Simulation summary

According to r2SCAN+rVV10 with HSE06 band edges, a vacancy on the Sr sublattice in SrS3 [#41] (at the allowed chemical potentials that minimize its formation energy) (remark: further charges may be stable) has a formation energy with Fermi level at valence band top (charge -2) of 2.28 eV. According to r2SCAN with HSE06 band edges, a vacancy on the Se sublattice in roterbärite (PdCuBiSe3) (Wyckoff position 4a at (0.23, 0.13, 0.91), chemical potentials most favourable to the defect) (remark: further charges may be stable) has a formation energy with Fermi level at valence band top (charge +2) of 1.58 eV, a formation energy with Fermi level at valence band top (charge +1) of 1.27 eV and a formation energy with Fermi level at valence band top (charge 0) of 1.57 eV. According to r2SCAN with HSE06 band edges, a P-on-Ga antisite in Ga4As3P [#215] (at the allowed chemical potentials that minimize its formation energy) has a formation energy with Fermi level at valence band top (charge -4) of 9.69 eV. According to r2SCAN+rVV10 with HSE06 band edges, N replacing Se in Sn2CdCaSe4 [#10] (defect at 2m (0.26, 0, 0.76), formation energy minimized over allowed chemical potentials) has a formation energy with Fermi level at valence band top (charge 0) of 2.59 eV and a formation energy with Fermi level at valence band top (charge -1) of 2.59 eV. According to r2SCAN with HSE06 band edges, an Y-on-Ta antisite in M-TaYO4 (at the allowed chemical potentials that minimize its formation energy) (remark: further charges may be stable) has a formation energy with Fermi level at valence band top (charge 0) of 4.11 eV, a formation energy with Fermi level at valence band top (charge -1) of 4.35 eV and a formation energy with Fermi level at valence band top (charge -2) of 5.95 eV. At the r2SCAN with HSE06 band edges level, an interstitial H atom in CaGeB2O6 [#148] (at the allowed chemical potentials that minimize its formation energy) shows a formation energy with Fermi level at valence band top (charge +1) of -1.91 eV, a formation energy with Fermi level at valence band top (charge 0) of 3.27 eV and a formation energy with Fermi level at valence band top (charge -1) of 6.68 eV. According to r2SCAN+rVV10 with HSE06 band edges, F replacing Se in Sr2GeSe4 [#40] (4b lattice site, (x, y, z) = (0.25, 0.08, 0.81), growth limit where this defect forms most easily) (remark: further charges may be stable) has a formation energy with Fermi level at valence band top (charge +1) of -0.23 eV, a formation energy with Fermi level at valence band top (charge 0) of 1.54 eV and a formation energy with Fermi level at valence band top (charge -1) of 3.15 eV. At the r2SCAN+rVV10 with HSE06 band edges level, Te replacing Sb in AgK2Sb [#63] (at the allowed chemical potentials that minimize its formation energy) shows a formation energy with Fermi level at valence band top (charge +1) of 0.06 eV, a formation energy with Fermi level at valence band top (charge 0) of 1.70 eV and a formation energy with Fermi level at valence band top (charge -1) of 3.65 eV. According to r2SCAN with HSE06 band edges, N replacing O in ZnCdMg6O8 [#123] (2f (0, 0.5, 0), growth limit minimizing the defect's ΔHf) has a formation energy with Fermi level at valence band top (charge 0) of 3.24 eV and a formation energy with Fermi level at valence band top (charge -1) of 4.38 eV. At the r2SCAN with HSE06 band edges level, a native Ca interstitial in Ca3SrGe2 [#26] (at the allowed chemical potentials that minimize its formation energy) (remark: further charges may be stable) shows a formation energy with Fermi level at valence band top (charge +2) of 1.19 eV, a formation energy with Fermi level at valence band top (charge +1) of 1.98 eV and a formation energy with Fermi level at valence band top (charge 0) of 2.79 eV. According to r2SCAN with HSE06 band edges, Li replacing Ca in Al4CaS7 [#31] (at the allowed chemical potentials that minimize its formation energy) has a formation energy with Fermi level at valence band top (charge +1) of 0.65 eV, a formation energy with Fermi level at valence band top (charge 0) of 0.73 eV and a formation energy with Fermi level at valence band top (charge -1) of 1.98 eV. At the r2SCAN+rVV10 with HSE06 band edges level, Al replacing Ti in TiCuPSe5 [#2] (2i site at (0.23, 0.5, 0.5), under the growth conditions most favorable for the defect) (remark: further charges may be stable) shows a formation energy with Fermi level at valence band top (charge 0) of 0.53 eV and a formation energy with Fermi level at valence band top (charge -1) of 0.79 eV.